Calculated properties

- trigonal Br9 P2 Rb3 [P-3m1]: r2SCAN+rVV10 shifted to the HSE06 gap calculated absorption onset relative to the band gap 0.05 eV, photon energy at which the direct absorption coefficient reaches 10 μm⁻¹ 2.42 eV, α_dir(589 nm) 1.3 per μm, ideal solar cell efficiency for a 0.5 μm thick absorber with direct absorption only 20.0 %
- rhombohedral Ca1 F4 Sr1 [R-3m], Ca_Sr, in the growth environment that most promotes this defect: r2SCAN with HSE06 band edges formation energy E_f of the defect with charge 0 for a Fermi level at the top of the valence band -0.02 eV
- tetragonal Cu6 Sc1 Si2 [P4/mmm]: r2SCAN hyperbolic bandwidth 0.00 eV, average imaginary part of the interband relative permittivity (800–2500 nm) 36
- cubic Ag1 Al8 Co6 Ir1 [Pm-3m]: PBEsol (remark: doubtful) highest spin moment of any atom 0.308 μ_B
- tetragonal Cl10 Cs4 Hg3 [I4/mmm]: r2SCAN+rVV10 calculated E_g 0.41 eV
- CuSeO3 [C2/m]: r2SCAN+U+rVV10 heat of formation -0.85 eV atom⁻¹ [experimental value: CuSeO3 (phase not stated): formation enthalpy = -386.9 kJ/mol (single crystal, 298.15 K, solution calorimetry)]
- monoclinic C4H12Br4Se2Te [P2_1/c]: r2SCAN+rVV10 energy above the ground-state hull 32 meV atom⁻¹, cohesion energy 3.38 eV atom⁻¹, mass per unit volume 3.12 g/cm³, heat of formation with spin-orbit effects included -0.220 eV atom⁻¹
- orthorhombic C1 Ge4 Si1 Sn2 [Fmm2]: r2SCAN average volume per atom 21.9 A^3/atom
- tetragonal Hf1 Pt4 Sb4 Zr2 [I-42m]: r2SCAN + spin-orbit coupling (remark: The undoped crystal's own electrons and holes change the coefficient by 10 μV/K or more up to 10¹⁸ per cm³ at 900 K, and the second set's often at heavier doping and lower temperature too. Those values hang on the gap, and on giving electrons and holes the same relaxation time. HSE06 gives these bands a gap of 1.15 eV) intrinsic a-axis thermopower at 600 K -243 uV/K, intrinsic a-axis thermopower at 900 K -119 uV/K, undoped c-axis Seebeck coefficient at 600 K -28 uV/K, undoped c-axis Seebeck coefficient at 900 K -99 uV/K
- tetragonal potassium monosilicide [I4_1/acd]: HSE06 calculated smallest valence-to-conduction band separation at the same k-point 1.96 eV
- BaCd26S27 [Fm-3m]: r2SCANh heat of formation -0.81 eV atom⁻¹
- Mg6HfO8 [Fm-3m], at 300 K: r2SCAN lattice thermal conductivity κ_L 8.6 W/(m K), lattice contribution to thermal conductivity in the isotopically pure limit 8.7 W/(m K), κ_L at 100 nm grain size 5.5 W/(m K), thermal diffusivity α (lattice only) 2.9 mm²/s, constant-volume volumetric heat capacity ρc_v 3.02 MJ/(m³ K), heat-capacity-weighted phonon–phonon linewidth in per cent of frequency 2.3
- C10H10CuN2O4 [P-1]: HSE06 calculated E_g 3.87 eV
- Ni2Ga2O5 [C2/m]: r2SCAN+U (remark: the magnetic order is undecided) maximum on-site magnetic moment 1.70 μ_B, volume magnetization μ_0M 0.00 T, ferromagnetic stabilization energy relative to the lowest competing magnetic order -43 meV per magnetic atom
- orthorhombic diniobium pentoxide [P2_12_12]: HSE06 calculated smallest valence-to-conduction band separation at the same k-point 3.27 eV [experimental value: Nb2O5 (orthorhombic, Pbam): band gap = 3.5 eV]
- K6Na2MnW6O24·12H2O [R-3m]: r2SCAN+U VBM offset between the two spin channels 0.08 eV, opposite-spin CBM relative to the overall CBM 0.74 eV
- orthorhombic Au5 Pd4 [Immm], (010) facet, 8.5 Å slab: HSE06 (remark: doubtful: it includes the strain energy of another functional's geometry) γ_surf 1.42 J m-2
- tetragonal La2 Mg1 Pt3 Zn4 [P-4m2], neutral Zn_i, 30-atom supercell, referenced to the pure elements: PBEsol formation enthalpy 0.85 eV
- orthorhombic Cd1 Hg3 Mg1 Se5 [Imm2], at 4.5 gigapascals: HSE06 calculated E_g 0.95 eV
- tetragonal Ge1 Mg2 P4 Sn1 [I-4]: r2SCAN + spin-orbit coupling intrinsic Seebeck coefficient at 900 K with DOS scattering -1 uV/K
- triclinic C18H12CrN3O2 [P-1]: HSE06 calculated smallest valence-to-conduction band separation at the same k-point 2.59 eV
- rhombohedral Ag2 Cl6 Ti1 [R-3]: rev-vdW-DF2 average volume per atom 22.6 A^3/atom
- hexagonal Hf1 P4 V6 [P-6m2]: r2SCAN incompressibility 184 GPa
- orthorhombic Au1 Pd8 Si2 [Immm]: r2SCAN L* (CIELAB colour) 83, redness (a*) 1, b* (CIELAB color) 6, C* (CIELAB color) 6
- tetragonal Cd1 Ge2 Ho2 [P4/mbm]: r2SCAN reflectivity at 450 nm 50 %, reflectivity at 550 nm 50 %, reflectivity at 633 nm 47 %, reflectivity at 650 nm 46 %
- cubic Co1 Ir1 Mg1 Ta1 [F-43m]: r2SCAN + spin-orbit coupling orbital contribution to the Co magnetic moment with spins oriented along the a axis 0.048 μ_B
- PaNpVO6 [P-31c]: r2SCAN+U local magnetic moment on Pa 0.05 μ_B, local magnetic moment on Np 2.70 μ_B, local magnetic moment on V 1.49 μ_B
- zuktamrurite (iron diphosphide): r2SCAN Fe-projected ⟨ω_ph⟩ 308 cm⁻¹, P-projected ⟨ω_ph⟩ 354 cm⁻¹
- tetragonal Ca3 Eu1 Mn2 O8 [P4mm]: r2SCAN+U transport spin polarization 97 %
- triclinic Br4 Cs2 F2 Pu1 [P-1]: r2SCAN+U local magnetic moment on Pu 3.48 μ_B
- trigonal Ca1 K2 Se2 [P-3m1], +0.8% (10-10) biaxial strain: PBEsol average volume per atom 30.8 A^3/atom
- cubic Pt1 Si1 Ti1 [F-43m]: HSE06 ε_inf 15.0, refr. index 3.87, birefringence magnitude 0.000, sub-gap reflectivity R 0.347, electronic dipole polarizability 9.92 Å³ per formula unit